First-principles data

| Compound | Symmetry | Method | Remark | Result |
|---|---|---|---|---|
| cubic Ag<sub>3</sub>SeO<sub>4</sub>F | P-43m, #215 | optPBE-vdW | - | cell volume 139.9 Å³; number of atoms in the cell 9 |
| tetragonal strontium gold germanide SrAu<sub>3</sub>Ge | P4mm, #99 | r2SCAN meta-GGA | - | cell volume (Z = 1) 110.8 Å³; volume per atom 22.16 Å³ |
| monoclinic Ti-Ni-Al compound TiNiAl<sub>6</sub> | C2, #5 | DFT (PBEsol) | - | cell volume (48 atoms) 707.4 Å³ |
| tetragonal sodium lanthanum copper oxide NaLa<sub>2</sub>Cu<sub>3</sub>O<sub>6</sub> | P4/mmm, #123 | HSE06 hybrid DFT | - | cell volume 168.4 Å³; number of atoms in the cell 12; volume per atom 14.03 Å³ |
| monoclinic K(HF)(H<sub>2</sub>PO<sub>4</sub>) | P2<sub>1</sub>/c, #14 | r2SCAN meta-GGA | - | cell volume 451.2 Å³; number of formula units Z 4; volume per atom 11.28 Å³ |
| triclinic (C<sub>12</sub>H<sub>8</sub>Cl)Cl | P-1, #2 | r2SCAN+D4 | - | cell volume 484.4 Å³; number of atoms in the cell 44 |
| LiRhIn2 | Fm-3m | LDA+SOC | - | cell volume 257.5 Å³; number of formula units Z 4; volume per atom 16.10 Å³ |
| rock-salt gallium(III) nitride | - | r2SCAN meta-GGA | - | cell volume (8 atoms) 74.96 Å³; volume per atom 9.370 Å³ |
| rhombohedral strontium hexafluorogermanate (SrGeF<sub>6</sub>) | R-3m, #166 | SOGGA | - | cell volume (hexagonal axes) 297.9 Å³; number of formula units Z 3 |
| hexagonal Ti<sub>4</sub>N<sub>2</sub>AsSb | P-6m2, #187 | DFT-LDA | - | cell volume 104.4 Å³; number of atoms in the cell 8 |
| orthorhombic Ti-Ta-Co-Pt compound Ti<sub>2</sub>TaCo<sub>6</sub>Pt<sub>3</sub> | Pmm2, #25 | r2SCAN meta-GGA | - | cell volume 151.9 Å³; number of atoms in the cell 12; volume per atom 12.66 Å³ |
| RbVI3 | P63/mmc | HSE06 hybrid DFT | not the ground state | cell volume (Z = 2) 401.2 Å³; volume per atom 40.12 Å³ |
| hexagonal Y<sub>2</sub>CTe | P6<sub>3</sub>/mmc, #194 | r2SCAN+rVV10 | - | cell volume (Z = 2) 177.8 Å³; volume per atom 22.22 Å³ |
| tetragonal manganese chromium oxide Mn<sub>2</sub>CrO<sub>6</sub> | P4<sub>2</sub>/mnm, #136 | r2SCAN+U | - | cell volume 167.4 Å³; number of formula units Z 2 |
| tetragonal GeSiC<sub>2</sub> | P-4m2, #115 | r2SCAN meta-GGA | - | cell volume 44.39 Å³; number of formula units Z 1 |
| orthorhombic V-Rh compound VRh | Cmmm, #65 | r2SCAN meta-GGA | - | cell volume 107.0 Å³; number of atoms in the cell 8 |
| Sc2MoO6 | P42/mnm | r2SCAN+rVV10 | - | cell volume (18 atoms) 208.8 Å³ |
| β-silver cadmium iodide | I-42m, #121 | HISS | - | cell volume 550.4 Å³; number of atoms in the cell 14; volume per atom 39.32 Å³ |
| rhombohedral thorium mercury carbide Th<sub>2</sub>HgC | R3m, #160 | r2SCAN meta-GGA | - | cell volume (hexagonal axes) 291.4 Å³; number of atoms in the cell 12 |
| tetragonal yttrium ruthenium germanide YRu<sub>2</sub>Ge<sub>2</sub> | I4/mmm, #139 | DFT (PBE) | - | cell volume (Z = 2) 179.6 Å³; volume per atom 17.96 Å³ |
| tetragonal cadmium tin selenide CdSnSe<sub>2</sub> | P4/mmm, #123 | DFT-LDA | - | cell volume (Z = 1) 93.42 Å³ |
| tetragonal LaCr<sub>2</sub>Si<sub>2</sub>C | P4/mmm, #123 | r2SCAN meta-GGA | - | cell volume 89.94 Å³; number of formula units Z 1 |
| tetragonal Cd<sub>2</sub>OSe | I-42d, #122 | HSE06 hybrid DFT | - | cell volume 345.9 Å³; number of formula units Z 4 |
| tetragonal cesium cadmium antimonide CsCdSb | P4/nmm, #129 | PET-MAD-S 1.6 (machine-learned potential) | - | cell volume 220.6 Å³; number of formula units Z 2 |